Simulation summary

NaLi2PO4 [Pnma], holes by r2SCAN with spin–orbit coupling (remark: The holes are so heavy that they may hop rather than move in bands, which the calculation assumes) → maximum S²σ/τ at 300 K 14 ×10¹⁰ W/(m K² s), maximum S²σ/τ at 600 K 15 ×10¹⁰ W/(m K² s)
NbAuZnAl [No. 47] by r²SCAN → occupation n_4d per Nb atom 4.8, DOS-weighted average of E − EF over occupied Nb 4d states -2.02 eV, occupation n_5d per Au atom 9.6, DOS-weighted average of E − EF over occupied Au 5d states -5.25 eV, occupation n_3d per Zn atom 9.9, DOS-weighted average of E − EF over occupied Zn 3d states -7.37 eV
Ni9Pt2Cu [No. 123] by r²SCAN → shear modulus 95.1 GPa, tensile modulus 249 GPa, ν 0.31, theoretical density 11.8 g cm⁻³, hydrostatic bulk modulus 216 GPa, universal anisotropy index A^U 0.64
C12H13CsO9 [P-1] by HSE → calculated bandgap 5.57 eV
Ba3Rh2MoO9 [No. 194], temperature: 300 K by r²SCAN → ω at 50% κph accumulation (100 nm grains) 85 cm-1, ω at 90% κph accumulation (100 nm grains) 238 cm-1
La2CrO6 [C2/c], (310) surface, ending in O over 4 O, from the bulk band edges by HSE → valence band maximum below the vacuum level 7.42 eV
Ni9Al2As [P4/mmm] by r2SCAN with spin–orbit coupling → magnetocrystalline anisotropy K 0.075 MJ/m³, MAE 0.0077 meV per magnetic atom
MnCr2VO8 [No. 65] by HSE → calculated bandgap 0.00 eV